Simulation summary

| formula | symmetry | theory | electrons per atom (filled shells, Te 5p) | band centre from the valence band top (filled shells, Te 5p) [eV] | electrons per atom (filled shells, F 2p) | band centre from the valence band top (filled shells, F 2p) [eV] |
|---|---|---|---|---|---|---|
| Ba2CdTe2F2 | P-4m2 | r2SCAN+rVV10 | 5.2 | -1.37 | 5.7 | -4.98 |